| Crystal | Space group | Method | Remark | Bulk over shear modulus | Longitudinal sound speed [km/s] | Transverse sound speed [km/s] | Mean sound speed [km/s] | Debye temperature [K] | Minimum lattice thermal conductivity [W/(m K)] |
|---|---|---|---|---|---|---|---|---|---|
| CaLa3Bi2 | P-4m2, tetragonal | r²SCAN+rVV10 | metallic, and in good metals electrons carry most of the heat | 1.73 | 3.46 | 1.98 | 2.20 | 202 | 0.39 |